Computed values

an YSi contact on InGaP₂(001) was studied in r2SCAN with HSE06 band edges (remark: this method failed a lab check: a barrier's change between two contacts on one III–V crystal; this method failed a lab check: a barrier's change between two nitrides or other such compounds on Si or Ge), where its φBn equals 0.57 eV and its φBp equals 1.16 eV.

Co3Ni (P63/mmc) was studied in PBEsol+DMFT at 600 K with a fixed double counting, where its proportion of states on the magnetic ions at the poorer edge of the DMFT band gap, defined as 0 if the gap is absent or set by a broad band equals 0.00 % and its DMFT average long-lived local moment per Co atom equals 0.87 μ_B.

NiRaO₃ (No. 194) was studied in r2SCAN+U, where its G-modulus equals 34 GPa and its modulus of elasticity in tension equals 90 GPa.

Ca₂Ta₂O₇(110) (Fd3̄m) on ZrO₂(110) (Fm3̄m) was studied in r2SCAN+rVV10 with HSE06 band edges, where its valence band offset of Ca₂Ta₂O₇ with respect to ZrO₂ equals 0.848 eV and its conduction band offset of Ca₂Ta₂O₇ with respect to ZrO₂ equals -0.435 eV.

TiPu₂Rb₂S₆ (No. 12) was studied in r2SCAN+rVV10, where its first-neighbor distance r(Ti–S) equals 2.48 Å, its first-neighbor distance r(Pu–S) equals 2.76 Å and its first-neighbor distance r(Rb–S) equals 3.27 Å.

BeCd₃Te₄ (No. 121) was studied in DFT-r2SCAN, where its formation energy from the elements equals -0.53 eV per atom.

Within DFT-PBEsol, SnAl₄Sb₂Se (No. 121) is found to have a ΘD (elastic) of 280.0 K.

the PdRb₂C₂(112̄0) surface (No. 164) (outermost layer PdRb2C2, subsurface PdRb2C2) was studied in DFT-r2SCAN, where its occupied surface-state energy referenced to the valence band top equals 0.46 eV and its mean tensile surface stress (τ11 + τ22)/2 equals 0.0 N/m.

Within DFT-r2SCAN, Ti4CuZn (P4/mmm) is found to have an unscreened intraband plasma energy of 3.03 eV, a lowest unscreened intraband plasma energy over electric-field directions of 2.62 eV, a lowest-energy plasmon of 5.49 eV, a solar absorptance at zero transmittance of 42 %, a T_lum (film thickness 10 nm) of 17 % and a width of the hyperbolic region of 0.00 eV.

Ni₂ZnRb₃F₉ (No. 164) was studied in r2SCAN+U, where its distance to the convex hull equals 2 meV/atom and its ρ_calc equals 4.95 g/cm3.

Within r2SCAN+U, Mn₂CaSi₄O₁₂ (No. 1) is found to have an electron effective mass at 3° from the b axis of 5.6 m0.

VW₄N₅ (No. 187) was studied in DFT-PBEsol, where its stiffness matrix element C33 equals 776.5 GPa, its stiffness matrix element C44 equals 148.9 GPa, its ν_VRH equals 0.287, its longitudinal sound velocity vl (polycrystalline) equals 6.691 km s⁻¹, its transverse wave speed cT in a polycrystalline solid equals 3.654 km s⁻¹ and its ΘD (elastic) equals 568.0 K.

Within r2SCAN+U, Fe₂Na₂GeO₆ (No. 78) is found to have a formation energy from the elements of -1.82 eV per atom.

Within DFT-r2SCAN, Rh₆WMg (No. 123) is found to have a real permittivity ε′ at 633 nm of -12 and an imaginary permittivity ε″ at 633 nm of 45.

Ni₂Fe₁₀O₂₁Se₂ (No. 150) was studied in r2SCAN+U+rVV10, where its G-modulus equals 49 GPa and its modulus of elasticity in tension equals 124 GPa.

Within DFT-r2SCAN, Ag₂CaP₄O₁₂ (No. 125) is found to have a distance to the convex hull of 7 meV/atom, a crystal binding energy relative to isolated atoms of 5.10 eV per atom and a ρ_calc of 3.93 g/cm3.